Computed values

Crystal  Symmetry  Functional  net magnetization μ₀M with unconstrained spin directions [T]  EFM − E_min (minimum over collinear and non-collinear orders) [meV per magnetic atom]
MnIrGa  I-4m2  r²SCAN  0.00  295